{"compound": "CsSnBr2I", "space_group": "Amm2", "method": "PET-MAD-S 1.6 (machine-learned potential)", "volume of the unit cell [Å³]": 422.2, "number of atoms in the cell": 10}
{"compound": "Mg2Ni3GaO8", "space_group": "Imm2", "method": "r²SCAN", "volume of the unit cell (28 atoms) [Å³]": 273.8, "volume per atom [Å³]": 9.780}
{"compound": "Cu2ZnSiTe2Se2", "space_group": "C2", "method": "r²SCAN", "volume of the unit cell (Z = 2) [Å³]": 380.0}
{"compound": "AgIn26As26I", "space_group": "R3m", "method": "HSEsol", "conventional cell volume (hexagonal axes) [Å³]": 4517, "number of atoms in the cell": 162}
{"compound": "Ta5Nb3", "space_group": "Im-3m", "method": "rev-vdW-DF2", "unit cell volume [Å³]": 286.7, "number of formula units Z": 2}
{"compound": "In4AlNSb4", "space_group": "R3m", "method": "r²SCAN", "unit cell volume (hexagonal axes, 30 atoms) [Å³]": 894.8}
{"compound": "LaMg34B70", "space_group": "P6/m", "method": "r²SCAN", "volume of the unit cell (105 atoms) [Å³]": 1020}
{"compound": "Cs2Mg3H8", "space_group": "C2/m", "method": "r²SCAN", "unit cell volume (Z = 2) [Å³]": 436.5, "volume per atom [Å³]": 16.79}
{"compound": "Te", "space_group": "P4/mmm", "method": "PET-OMAD-S (machine-learned potential)", "unit cell volume (1 atom) [Å³]": 31.12}
{"compound": "LaBrCl2", "space_group": "P21/m", "method": "r2SCAN+rVV10", "cell volume [Å³]": 221.4, "number of atoms in the cell": 8}
{"compound": "LaAu2Hg2", "space_group": "I4/mmm", "method": "GAM", "unit cell volume (10 atoms) [Å³]": 272.6}
{"compound": "Sn2MnTe4", "space_group": "C2/m", "method": "r²SCAN", "conventional cell volume [Å³]": 432.0, "number of atoms in the cell": 14}
{"compound": "KAgAlGaS4", "space_group": "I-4", "method": "HSE", "volume of the unit cell [Å³]": 381.5, "number of atoms in the cell": 16}
{"compound": "Ba2Ag2Au15", "space_group": "R-3m", "method": "r²SCAN", "unit cell volume (hexagonal axes, 57 atoms) [Å³]": 1165}
{"compound": "BaSrI4", "space_group": "I41/amd", "method": "r2SCAN+rVV10", "volume of the unit cell [Å³]": 1068, "number of formula units Z": 4}
{"compound": "rock-salt YN", "space_group": "Fm-3m", "method": "PET-MAD-S 1.6 (machine-learned potential)", "unit cell volume [Å³]": 118.2, "number of formula units Z": 4}